Simulation summary

formula  space group  functional  result
lanthanum nickel carbide (LaNiC₂)  Amm2, no. 38  B3LYP  unit cell volume 115.3 Å³; number of formula units Z 2
Ba₃OSi  Pm3̄m, no. 221  SevenNet-0 (machine-learned potential)  unit cell volume (5 atoms) 162.9 Å³